First-principles data

Crystal; Space group; Case; Functional; Frequency below which heat is carried in 100 nm grains (50%) [cm-1]; Frequency below which heat is carried in 100 nm grains (90%) [cm-1]
BaSc₂S₄; Pnma, orthorhombic; at 300 K; DFT-r2SCAN; 73; 199